First-principles data

Compound & Method & Remark & Result \\
\hline
Ag(111) deposited on MgAl$_{2}$O$_{4}$(001) & r2SCAN+rVV10 with HSE06 band edges & - & electron barrier 3.30 eV \\
Ni(001) on Y2Si2O7(110) (thortveitite structure) & r2SCAN+rVV10 with HSE06 band edges & - & electron barrier 2.57 eV \\
La2Ni3 on SiGe(110) & r2SCAN with HSE06 band edges & this method failed its lab check & electron barrier 0.90 eV; hole barrier 0.14 eV \\
PdGa on c-BN(001) & r2SCAN with HSE06 band edges & this method failed its lab check & electron barrier 3.75 eV; hole barrier 2.03 eV \\
W(110)/1L-PdS$_{2}$ contact & r2SCAN+rVV10 with HSE06 band edges & the sheet didn't stay whole; this method failed a lab check: a barrier's change between two contacts, against spectra & electron barrier 1.006 eV; hole barrier 1.231 eV \\
Hf5Si3 on Ge(001) & r2SCAN with HSE06 band edges & - & electron barrier 0.414 eV; hole barrier 0.239 eV \\
PdBi$_{2}$/1L-phosphorene contact & r2SCAN+rVV10 with HSE06 band edges & this method failed a lab check: a barrier's change between two contacts, against spectra & electron barrier 0.336 eV; hole barrier 1.181 eV \\
film of NbTbO$_{4}$ on GaN & r2SCAN with hybrid band edges & a learned potential made the glass; this method failed a lab check: barrier for electrons; 4f levels left out & electron barrier 0.913 eV \\
Nb$_{3}$Sn(110)/SiC$_{2}$N$_{4}$(110) contact & r2SCAN+rVV10 with HSE06 band edges & this method failed a lab check: a barrier's change between two metals on one substrate & electron barrier 2.75 eV; hole barrier 2.82 eV \\
Fm-3m YP(100) on Fm-3m MnSe(100) & r2SCAN+rVV10 with HSE06 band edges & this method failed a lab check: a barrier's change between two metals on one substrate & electron barrier 1.95 eV; hole barrier 0.25 eV \\
WP$_{2}$/AlN(10$\bar{1}$0) metal-semiconductor junction & r2SCAN with HSE06 band edges & this method failed its lab check & electron barrier 2.03 eV; hole barrier 3.58 eV \\
Ca(111)/K$_{2}$PtS$_{2}$(011) contact & r2SCAN+rVV10 with HSE06 band edges & this method failed a lab check: a barrier's change between two metals on one substrate & electron barrier 0.435 eV; hole barrier 1.97 eV \\